DFT-r2SCAN run on Li5AlO4 in Pmmn, temperature: 600 K finished: median phonon MFP for thermal transport = 9.2 nm, median heat-carrier speed = 4.6 km/s, median phonon lifetime (heat-carrying modes) = 1.8 ps
r2SCAN+rVV10 run on KNdSiS4 in P21, temperature: 300 K finished: median phonon MFP for thermal transport = 16 nm, median heat-carrier speed = 2.1 km/s, median phonon lifetime (heat-carrying modes) = 7.1 ps
DFT-r2SCAN run on HoAsO4 in I41/amd, at 600 K finished: median phonon MFP for thermal transport = 24 nm, median heat-carrier speed = 3.1 km/s, median phonon lifetime (heat-carrying modes) = 7.2 ps
r2SCAN+U run on MnTaWO6 in P42nm, at 300 K finished: median phonon MFP for thermal transport = 35 nm, median heat-carrier speed = 3.0 km/s, median phonon lifetime (heat-carrying modes) = 9.1 ps
r2SCAN+U run on Ni2FeSbO6 in R3, at 300 K finished: median phonon MFP for thermal transport = 76 nm, median heat-carrier speed = 3.7 km/s, median phonon lifetime (heat-carrying modes) = 18 ps
r2SCAN+U run on BiMnIrO6 in P42nm, temperature: 600 K finished: median phonon MFP for thermal transport = 5.2 nm, median heat-carrier speed = 2.3 km/s, median phonon lifetime (heat-carrying modes) = 2.4 ps
DFT-r2SCAN run on HfTiN2 in P4/mmm, at 600 K finished: median phonon MFP for thermal transport = 38 nm, median heat-carrier speed = 3.1 km/s, median phonon lifetime (heat-carrying modes) = 14 ps
DFT-r2SCAN run on Rb2CaP2O6 in R-3m, at 300 K finished: median phonon MFP for thermal transport = 5.7 nm, median heat-carrier speed = 2.3 km/s, median phonon lifetime (heat-carrying modes) = 3.0 ps
DFT-r2SCAN run on 4H-Ag in P63/mmc, at 300 K finished: median phonon MFP for thermal transport = 4.7 nm, median heat-carrier speed = 1.6 km/s, median phonon lifetime (heat-carrying modes) = 2.4 ps
r2SCAN+rVV10 run on CuInSiSe4 in I-4, at 600 K finished: median phonon MFP for thermal transport = 46 nm, median heat-carrier speed = 2.0 km/s, median phonon lifetime (heat-carrying modes) = 19 ps
DFT-r2SCAN run on AgBS2 in I-42d, temperature: 300 K finished: median phonon MFP for thermal transport = 7.3 nm, median heat-carrier speed = 2.0 km/s, median phonon lifetime (heat-carrying modes) = 6.3 ps
DFT-r2SCAN run on Cs2TiGe3O9 in P63/m, temperature: 300 K finished: median phonon MFP for thermal transport = 20 nm, median heat-carrier speed = 2.3 km/s, median phonon lifetime (heat-carrying modes) = 8.0 ps
r2SCAN+rVV10 run on Lu2CdSe4 in Fd-3m, at 600 K finished: median phonon MFP for thermal transport = 49 nm, median heat-carrier speed = 1.8 km/s, median phonon lifetime (heat-carrying modes) = 28 ps
DFT-r2SCAN run on Gd2NCl3 in Pbcn, temperature: 300 K finished: median phonon MFP for thermal transport = 6.6 nm, median heat-carrier speed = 2.3 km/s, median phonon lifetime (heat-carrying modes) = 3.5 ps
DFT-r2SCAN run on γ′-V2O5 in Pnma, at 300 K finished: median phonon MFP for thermal transport = 5.2 nm, median heat-carrier speed = 2.3 km/s, median phonon lifetime (heat-carrying modes) = 2.2 ps
DFT-r2SCAN run on CuMnCrS4 in Imma, at 600 K finished: median phonon MFP for thermal transport = 72 nm, median heat-carrier speed = 3.1 km/s, median phonon lifetime (heat-carrying modes) = 19 ps